{"formula": "CaVO2H", "sg": "P4/mmm", "xc": "DFT-PBEsol", "remark": "not the ground state; doubtful", "lowest Γ-point phonon frequency excluding acoustic modes (imaginary reported as negative) [cm^-1]": 153.6}
{"formula": "Fe2Ge4SeTe5", "sg": "C2/m", "xc": "SevenNet-0 (machine-learned potential)", "lowest Γ-point phonon frequency excluding acoustic modes (imaginary reported as negative) [cm^-1]": 32.02}
{"formula": "CuAu-type CuInS2", "case": "biaxially strained by +3% in the (110) plane, cell otherwise fixed", "xc": "DFT-HSE06", "lowest Γ-point phonon frequency excluding acoustic modes (imaginary reported as negative) [cm^-1]": 68.86}
{"formula": "SrAg2PtGe", "sg": "I4mm", "xc": "PET-OMat-S (machine-learned potential)", "lowest Γ-point phonon frequency excluding acoustic modes (imaginary reported as negative) [cm^-1]": 65.47}
{"formula": "Ga2AlBSb4", "sg": "P3m1", "case": "under biaxial strain of +2% in the (0001) plane", "xc": "DFT-PBEsol", "lowest Γ-point phonon frequency excluding acoustic modes (imaginary reported as negative) [cm^-1]": 36.56}
{"formula": "NbWVC3", "sg": "Cm", "xc": "PET-OMAD-S (machine-learned potential)", "lowest Γ-point phonon frequency excluding acoustic modes (imaginary reported as negative) [cm^-1]": 188.7}
{"formula": "Hf2Ge", "sg": "I4/mcm", "case": "+3% [001]/[110] shear strain", "xc": "DFT-HSE06", "lowest Γ-point phonon frequency excluding acoustic modes (imaginary reported as negative) [cm^-1]": 79.45}
{"formula": "In3AlSb3As", "sg": "Cm", "case": "-0.5% uniaxial strain along [100]", "xc": "DFT-PBEsol", "lowest Γ-point phonon frequency excluding acoustic modes (imaginary reported as negative) [cm^-1]": 42.64}